Computed values

We ran PBEsol on HfAgPtZn (space group I-4m2) and found that its cell volume is 131.4 Å³ and its number of atoms in the cell is 8. We ran PBEsol on ZrCd (space group P4/nmm) and found that its unit-cell volume (4 atoms) is 84.16 Å³. When NiMnTi2O6 (space group R3, no. 146) is calculated with r2SCAN+U, the volume of the conventional unit cell (hexagonal axes) is 314.4 Å³ and the number of atoms in the cell is 30. We ran r2SCAN on ordered Cd0.5Zn0.5Se (space group Pmc21, no. 26) and found that its cell volume is 205.2 Å³ and its number of atoms in the cell is 8. When Ga4AlP5 (space group Cm, no. 8) is calculated with PBE, the volume of the unit cell is 417.0 Å³ and the number of formula units Z is 2. We ran r2SCAN on CaHf3Se6Cl2 (space group R-3m) and found that its unit-cell volume (hexagonal axes, 36 atoms) is 979.2 Å³ and its volume per atom is 27.20 Å³. When Cu8Ga (space group I4/mmm, no. 139) is calculated with SG4, the unit cell volume (18 atoms) is 210.5 Å³ and the volume per atom is 11.70 Å³. When Hg6S5Se (space group P31m, no. 157) is calculated with rev-vdW-DF2, the volume of the conventional unit cell (Z = 1) is 329.8 Å³. We ran revPBE on hR6-CaSi2 and found that its unit-cell volume (hexagonal axes, Z = 6) is 400.8 Å³ and its volume per atom is 22.27 Å³. We ran HSEsol on NaMgBSe3 (space group Pnma) and found that its unit cell volume (24 atoms) is 581.0 Å³. When YSc2AlN4 (space group R-3m, no. 166) is calculated with r2SCAN, the cell volume (hexagonal axes) is 273.4 Å³ and the number of atoms in the cell is 24. We ran PBEsol on alpha-NaN3 and found that its unit cell volume (Z = 2) is 115.5 Å³. We ran EAM (force field) on L10 FePt (space group P4/mmm) and found that its volume of the conventional unit cell (2 atoms) is 25.69 Å³ and its volume per atom is 12.84 Å³. When Cu8Zn16InAl7S32 (space group I-42m) is calculated with B3LYP, the unit cell volume is 2596 Å³ and the number of formula units Z is 2. We ran SevenNet-l3i5 (machine-learned potential) on Cs6OTe2 (space group P-3m1, no. 164) and found that its cell volume V is 394.2 Å³ and its number of atoms in the cell is 9. When Rh7Ge (space group Pmm2) is calculated with MACE-MPA-0 (machine-learned potential), the volume of the conventional unit cell is 113.0 Å³ and the number of atoms in the cell is 8. When Cu2ZnSnSe2S2 (space group Fmm2, no. 42) is calculated with r2SCAN, the volume of the conventional unit cell (Z = 4) is 684.5 Å³ and the volume per atom is 21.39 Å³. When AgCSO3F3 (space group R-3, no. 148) is calculated with r2SCAN+D4, the conventional cell volume (hexagonal axes) is 763.6 Å³ and the number of atoms in the cell is 54. When LiCaRhCl6 (space group P-31c, no. 163) is calculated with r2SCAN, the unit-cell volume (Z = 2) is 404.1 Å³. We ran PBE on NiTi austenite and found that its volume of the unit cell (2 atoms) is 27.26 Å³. We ran SevenNet-0 (machine-learned potential) on Ca2VRh3 (space group R-3m, no. 166) and found that its unit-cell volume (hexagonal axes, Z = 3) is 328.3 Å³. We ran r2SCAN on Mg4NbO5 (space group I4/m, no. 87) and found that its unit cell volume is 197.2 Å³ and its number of atoms in the cell is 20. We ran r2SCAN on MnFe2NiGe2 (space group P-3m1, no. 164) and found that its unit cell volume is 72.96 Å³ and its number of formula units Z is 1. We ran r2SCAN on Mn6PdAu2 (space group Fmmm, no. 69) and found that its cell volume V (Z = 4) is 553.0 Å³ and its volume per atom is 15.36 Å³. When LiZnBO3 (space group C2/c) is calculated with HSE06, the cell volume V is 485.3 Å³ and the number of formula units Z is 8. When RhMoO4 (space group I41md) is calculated with r2SCAN+U, the unit cell volume (Z = 4) is 261.6 Å³. We ran PBE on Nb4Ni3P8 (space group P-4m2, no. 115) and found that its unit-cell volume (15 atoms) is 211.6 Å³ and its volume per atom is 14.10 Å³. We ran PBEsol on Li3TaSe2Te2 (space group Cmm2, no. 35) and found that its unit cell volume (Z = 2) is 517.1 Å³. We ran r2SCAN on Na2NbF7 (space group C2/c) and found that its volume of the conventional unit cell (Z = 4) is 520.8 Å³ and its volume per atom is 13.02 Å³. We ran LDA on ordered In0.5Ga0.5S0.5Se0.5 (space group R3m, no. 160) and found that its volume of the unit cell (hexagonal axes, 12 atoms) is 286.9 Å³. We ran r2SCANh on LuCo3 (space group R-3m, no. 166) and found that its conventional cell volume (hexagonal axes) is 518.8 Å³, its number of formula units Z is 9 and its volume per atom is 14.41 Å³. We ran r2SCAN+rVV10 on rock-salt LaS and found that its cell volume (Z = 4) is 201.8 Å³.